Calculated properties

L21 Co<sub>2</sub>FeAl (110) contact on tetragonal Ga<sub>2</sub>AsP (100) [zincblende (110)]
functional: r²SCAN+rVV10 with HSE06 band edges
remark: this method failed a lab check: a barrier's change between two metals on one substrate
electron Schottky barrier: 0.69 eV
hole Schottky barrier: 1.07 eV